Computed values

Rb$_{3}$Ag$_{3}$P$_{2}$ (rubidium silver phosphide) [No. 166] was studied in r²SCAN+rVV10, where its phonon free energy F$_{ph}$(50 K) equals 21 meV atom⁻¹, its phonon free energy F$_{ph}$(100 K) equals 13 meV atom⁻¹, its phonon free energy F$_{ph}$(200 K) equals -17 meV atom⁻¹, its phonon free energy F$_{ph}$(298 K) equals -57 meV atom⁻¹, its phonon free energy F$_{ph}$(600 K) equals -226 meV atom⁻¹ and its phonon free energy F$_{ph}$(1000 K) equals -510 meV atom⁻¹.
CsBi$_{2}$CuS$_{4}$ (cesium bismuth copper sulfide) [No. 36] was studied in r²SCAN+rVV10, where its phonon free energy F$_{ph}$(50 K) equals 24 meV atom⁻¹, its phonon free energy F$_{ph}$(100 K) equals 18 meV atom⁻¹, its phonon free energy F$_{ph}$(200 K) equals -9 meV atom⁻¹, its phonon free energy F$_{ph}$(298 K) equals -46 meV atom⁻¹, its phonon free energy F$_{ph}$(600 K) equals -203 meV atom⁻¹ and its phonon free energy F$_{ph}$(1000 K) equals -472 meV atom⁻¹.